Calculated properties

Y2Ru2O7 (Fd-3m) by hybrid DFT (HSE06) => computed least direct gap 1.79 eV
C20H34N2NiO4P2S4 (No. 2) by r²SCAN+rVV10 => computed least direct gap 2.63 eV
Ca2O4Pu (No. 55) by DFT (r2SCAN) => computed least direct gap 1.43 eV, computed band gap with spin-orbit coupling 1.36 eV
MgO8V3 (No. 15) by hybrid DFT (HSE06) => computed least direct gap 2.95 eV